Calculated properties

When Ca₂BN (P2₁/c) (temperature: 300) is calculated with Boltzmann equation in the hybrid HSE06, the mean frequency-normalised phonon linewidth at 300 K from HSE06 Boltzmann transport is 1.58 % and the coherence fraction κ_C/κ_L at 300 K (HSE06, BTE) is 3.29 %.